DFT results

compound  space group  system  method  remark  result
CsSb(PO₄)₂  P3̄  point defect N_{O}, at (0.06, 0.35, 0.37), Wyckoff 6g, synthesis conditions most conducive to this defect  r2SCAN with HSE06 band edges  -  ΔH_f (E_F = E_VBM + E_g/2) 3.69 eV
Ti₅Co₂Zn₄  Pbam  -  DFT (r2SCAN)  -  formation energy from the elements -0.31 eV per atom
La₅Ru₃Ge₂  I2₁3  -  DFT (r2SCAN)  -  interband contribution to ε_2 at 3 eV 17; interband contribution to ε_2 at 5 eV 9.2
RhGeF₆  P1̄  -  DFT (r2SCAN)  -  formation energy from the elements -2.16 eV per atom
Al (001)–LaOBr (001) interface  -  -  r2SCAN+rVV10  this method failed a lab check: a work of adhesion's change between two substrates  work of interfacial separation per unit area 0.24 J m⁻²; W_ad (capped at 2γ_metal) 0.24 J m⁻²; contact angle 143 °
CaSc₂Ga₉  P4/mmm  -  DFT (r2SCAN)  -  density of states at the Fermi level 0.43 per eV per atom
HfPtS3Te  P3m1  -  DFT (r2SCAN)  -  electron band mass 0.65 m₀
Sr₃Ni₂Al₇  R3̄m  -  DFT (r2SCAN)  -  interband contribution to ε_2 at 0.5 eV 74; interband contribution to ε_2 at 0.75 eV 46; interband contribution to ε_2 at 1 eV 36; interband contribution to ε_2 at 1.25 eV 25; interband contribution to ε_2 at 1.5 eV 14; interband contribution to ε_2 at 2 eV 14
ordered Mg₂In₂.₅Al₀.₅  P4/m  -  DFT (r2SCAN)  -  density of states at the Fermi level 0.38 per eV per atom
CaY4Al5  P4/mmm  -  DFT (r2SCAN)  -  cell volume per atom 23.8 A^3/atom
B₇N₅P₂  I4̄m2  pressure: 10 GPa  DFT (r2SCAN)  -  calculated smallest direct gap 1.304 eV
RbHgTaBr₆  P3̄1c  -  r2SCAN+rVV10  -  EFG tensor eigenvalue V_zz for Rb 1.91 ×10²¹ V/m²; electric field gradient asymmetry η at the rubidium nucleus 0.00; unsigned quadrupole coupling constant (QCC) of Rb 6.15 MHz; Rb NQR frequency ν_NQR (highest line) 3.08 MHz; EFG tensor eigenvalue V_zz for Ta 2.40 ×10²¹ V/m²; electric field gradient asymmetry η at the tantalum nucleus 0.00
CaSn₂P₂  R3̄m  -  r2SCAN+rVV10  -  interband contribution to ε_2 at 0.5 eV 0.75; interband contribution to ε_2 at 0.75 eV 3.3; interband contribution to ε_2 at 1 eV 5.9; interband contribution to ε_2 at 1.25 eV 10; interband contribution to ε_2 at 1.5 eV 12; interband contribution to ε_2 at 2 eV 12
ErAcNpO₆  P3̄1c  -  DFT (r2SCAN)  -  Np local moment (4f moments not included) 1.02 μ_B; O local moment (4f moments not included) -0.04 μ_B
K₃AsP₂  C2/c  +1.6% [100] uniaxial strain, lateral dimensions fixed  DFT (PBEsol)  -  strain energy E_s 0.672 meV atom⁻¹; σ_uniaxial (tensile > 0) 0.437 GPa
Th₂Cu  I4/mcm  -  DFT (PBEsol)  -  net spin moment 0.00 μB/atom